Calculated properties

formula	symmetry	method	CIE L*	redness (a*)	color parameter b*	colour coordinate C* (CIELAB)
GeSb2Sc6Te3	#12	r2SCAN	68	1	2	2
Ag3MgSb4Sr2	#115	r²SCAN+rVV10	70	-4	-3	5
AsSe (arsenic monoselenide)	#164	r²SCAN+rVV10	83	0.00	-5	5
Mg6RhBi2	P-62m	r2SCAN	76	0.00	5	5
GdNiSb2	#129	r2SCAN	74	3	0.00	3
Ca2CuPd2	#15	r2SCAN	75	4	2	5
Ca4AgAl3	Pmm2	r2SCAN	83	2	1	2
K3P2Pt	#15	r²SCAN+rVV10	57	3	1	3